[HSE] MgAg₂GeO₄(100) (space group I4̄), 5.0 Å film: surface electron affinity χ = 3.9 eV
[HSEsol] ordered Mg₀.₅Hg₀.₂₅Zn₀.₂₅Se(100) (space group I4̄2m), 11.9 Å film: surface electron affinity χ = 4.0 eV
[GGA-PBEsol] SrSiAs₂(110) (space group I4̄2d), 10.1 Å film: surface electron affinity χ = 3.2 eV